First-principles data

According to r2SCAN with HSE06 band edges, the point defect Mo(Ta) in anosovite-type Ta3N5 (Wyckoff position 8f (0, 0.13, 0.56), chemical potentials set by the host's decomposition products) has a formation energy (charge +1, Fermi level at VBM) of -0.41 eV, a formation energy (charge 0, Fermi level at VBM) of 1.37 eV, a formation energy (charge -1, Fermi level at VBM) of 3.37 eV, a formation energy (charge -2, Fermi level at VBM) of 5.78 eV and a formation energy (charge -3, Fermi level at VBM) of 8.07 eV.